First-principles data

[r2SCAN] tetragonal NdRh2Si2 (space group I4/mmm, no. 139): mass density = 7.95 g/cm^3, E_hull (compound itself excluded from the hull) = -88 meV/atom, electronic DOS g(EF) = 0.49 per eV per atom
[PBEsol] trigonal Ta2Si (space group P-3m1, no. 164): basal-plane resistivity due to electron-phonon scattering at 300 K = 23.93 uOhm cm, phonon-limited resistivity along the c axis at 300 K = 36.19 uOhm cm, electron-phonon coupling constant λ = 0.508, average distance an electron travels between collisions at 300 K = 6.096 nm; vs measured: Ta2Si (C16, I4/mcm): resistivity = 124 μΩ cm; Ta2Si (I4/mcm): resistivity = 124 μΩ cm (293 K)
[r²SCAN+rVV10] orthorhombic YSeCl (space group Pmmn, no. 59): ΔHf = -2.4 eV per atom
[r²SCAN+rVV10] tetragonal MgCl2 (space group P42/nmc, no. 137), (001)-oriented surface: E_vac − E_VBM = 8.3 eV
[HSEsol] MoS2, sheet, two layers, parallel, S over a hollow: theoretical lowest direct bandgap = 2.323 eV
[r2SCAN] orthorhombic NbP2 (space group Cmc21, no. 36), (010)-oriented surface: surface energy = 1.1 J m-2
[PBEsol] tetragonal Cu2RhPt (space group I4/mmm, no. 139): minimum optical phonon frequency ω_min at the Γ point (imaginary modes negative) = 111.9 cm^-1
[PBEsol] hexagonal close-packed Re, +3% equibiaxial strain in (10-10), other strain components zero (remark: doubtful): average electron speed at the Fermi level = 4.838 10⁵ m/s
[r²SCAN+U] NaBiNi2O6 (space group P312): largest atomic magnetic moment = 1.68 Bohr magnetons, Js = 0.00 T, min(E_non-FM) − EFM = -1 meV per magnetic atom
[PBEsol] cubic Sr3SnTe4 (space group Pm-3m, no. 221) (remark: doubtful): average ε∞ = 10.21, polarization-averaged long-wavelength refractive index = 3.195
[HSE06] NaYBe2F8 (space group I-4): theoretical electronic band gap = 10.2 eV
[anisotropic Eliashberg theory in PBEsol] hexagonal BaYTe2 (space group P63/mmc, no. 194): anisotropic Eliashberg Tc = 0.0 K
[r2SCAN] tetragonal Mn2FeZn (space group I-4m2, no. 119): mass density = 7.31 g/cm^3, cohesive energy per atom = 3.15 eV per atom, electronic DOS g(EF) = 0.52 per eV per atom
[r2SCAN] orthorhombic PaNiPt2 (space group Cmcm, no. 63): mass density = 16.70 g/cm^3, E_hull (compound itself excluded from the hull) = 32 meV/atom, cohesive energy per atom = 6.47 eV per atom, electronic DOS g(EF) = 0.47 per eV per atom
[r2SCAN] monoclinic As3POS5 (space group Cm, no. 8): net spin moment = 0.0 μB per atom
[PBEsol, Reuss's bound at 300 K] hexagonal SrIr3B2 (space group P6/mmm, no. 191): PBEsol-calculated K_Reuss at 300 K = 228.1 GPa
[r²SCAN+U] ilmenite-type MnGeO3: mass density = 5.57 g/cm^3, E_hull (compound itself excluded from the hull) = -17 meV/atom; vs measured: MnGeO3 (orthopyroxene (enstatite type), Pbca): density = 4.777 g/cm³ (X-ray lattice constants)
[a calculation of effective masses (r²SCAN on HSE06+D3's structure, without spin-orbit coupling)] trigonal ZrSe2 (space group P-3m1, no. 164): avg. mh* = 0.39 m_0, electron density-of-states effective mass = 1.42 m_0, lightest principal electron mass = 0.39 m_0, effective electron mass mn* in the direction of largest mass = 1.00 m_0, vertical energy gap from the conduction band edge to the next band up = 2.53 eV, hole density-of-states effective mass = 0.74 m_0
[PBEsol+DMFT at 600 K] rhombohedral TlRuO3 (space group R-3, no. 148), double counting: following, kelvin: 600: relative DMFT spectral weight of the magnetic ions at the poorer gap edge (taken as 0 for no gap or a gap set by a wide band) = 0.0 %
[r²SCAN+rVV10] La2C2Te (space group Cmcm): net spin moment = 0.0 μB per atom
[r2SCAN] orthorhombic WRuB2 (space group Pmc21, no. 26): mass density = 12.69 g/cm^3, E_hull (compound itself excluded from the hull) = 138 meV/atom, cohesive energy per atom = 6.89 eV per atom, electronic DOS g(EF) = 0.54 per eV per atom
[HSE06] RbNaNb2O6 (space group R3): theoretical minimum direct band gap = 3.76 eV
[r2SCAN] trigonal LiMnSe2 (space group P-3m1, no. 164): ΔHf = -1.0 eV per atom
[r2SCAN] cubic EuTl (space group Pm-3m, no. 221): mass density = 9.53 g/cm^3, E_hull (compound itself excluded from the hull) = -97 meV/atom, cohesive energy per atom = 2.66 eV per atom, electronic DOS g(EF) = 0.83 per eV per atom